We ran strained cells' stresses (r2SCAN+rVV10) on AgZn2GaTe4 (#121) (temperature: 900, bands: hse06, carriers: electrons, doping: 19) and found that its longitudinal modulus, as AMSET was given it is 78 GPa.
We ran strained cells' stresses (r2SCAN+rVV10) on BiSbTe2Se2 (Cm) (temperature: 600, bands: hse06, carriers: electrons, doping: 19) and found that its longitudinal modulus, as AMSET was given it is 43 GPa.
When BaMg2O3 (#71) (temperature: 900, carriers: electrons, doping: 19) is calculated with r2SCAN, the longitudinal modulus, as AMSET was given it is 208 GPa.
We ran r2SCAN on Rb2WO4 (rubidium tungstate) (#12) (temperature: 900, carriers: electrons, doping: 19) and found that its longitudinal modulus, as AMSET was given it is 43 GPa.
When CuCd2AlS4 (#82) is calculated with strained cells' stresses (r2SCAN), the longitudinal modulus, as AMSET was given it is 106 GPa.